DFT results

Calculations on Ba1 Cu2 Pt1 (#160) with DFT (r2SCAN) yield an interband ε2 (0.5 eV) of 46, an interband ε2 (0.75 eV) of 20, an interband ε2 (1 eV) of 14, an interband ε2 (1.25 eV) of 14, an interband ε2 (1.5 eV) of 11 and an interband ε2 (2 eV) of 11.
With r²SCAN+rVV10, we obtain for a Pb(111) contact to SnS monolayer a unrelaxed work of separation of 0.469 J/m², a spacing of 3.256 Å, a work function of the contact of 3.834 eV and a change of vacuum level on adding the sheet of 0.022 eV.